Formula	Space group	Functional	Remark	Result	experimental value
CaTiO3	R-3c	r2SCAN+U	-	crystallographic density D_x 4.02 g/cm^3; energy above the convex hull of competing phases 15 meV atom⁻¹	CaTiO3 (monoclinic): density 4.02 g/cm³
a-Si–As–Se (11 at.% Si, 6 at.% As and 83 at.% Se)	-	r2SCAN+rVV10	a learned potential made the glass	harmonic heat capacity at 100 K 0.227 J/(g K); harmonic heat capacity at 150 K 0.271 J/(g K); harmonic heat capacity at 200 K 0.295 J/(g K); harmonic heat capacity at 250 K 0.309 J/(g K); harmonic heat capacity at 300 K 0.318 J/(g K); harmonic heat capacity at 400 K 0.327 J/(g K)	-